Simulation summary

- TaCuB4 in P6/mmm: DFT-r2SCAN unit cell volume (6 atoms) 54.36 Å³
- YRhO3 in C2/c: DFT-r2SCAN unit cell volume 467.2 Å³, number of formula units Z 8, volume per atom 11.68 Å³
- BaCaAuAs in F4̄3m: SCAN cell volume V 447.0 Å³, number of formula units Z 4, volume per atom 27.94 Å³
- LaY₂P₃ in P3̄m1: r²SCAN+rVV10 unit cell volume 145.9 Å³, number of formula units Z 1
- AgPd₂Bi in P4/mmm: PET-MAD-S 1.6 (machine-learned potential) cell volume (Z = 1) 74.20 Å³, volume per atom 18.55 Å³
- TiWAl₂Sn₂ in Cc: PET-OMAD-S (machine-learned potential) unit cell volume (Z = 4) 468.9 Å³, volume per atom 19.54 Å³
- ThCoBC in P4/nmm: DFT-r2SCAN cell volume (Z = 2) 104.1 Å³
- ScRu₂Si₂ in I4/mmm: DFT-PBEsol unit cell volume (Z = 2) 154.7 Å³